First-principles data

r2SCAN meta-GGA predicts that Pd2Rh3B2 (C2/m) has an energy above hull of 64 meV/atom, a cohesive energy of 5.51 eV/atom, a states at Fermi level of 0.77 per eV per atom, an unenhanced Sommerfeld coefficient of 12.74 mJ/(mol K²) and a density of 10.65 g/cm³.
r2SCAN meta-GGA predicts that ZnCo8 (I4/mmm) has an energy above hull of 32 meV/atom, a cohesive energy of 4.35 eV/atom, a states at Fermi level of 0.60 per eV per atom, an unenhanced Sommerfeld coefficient of 12.69 mJ/(mol K²) and a density of 8.96 g/cm³.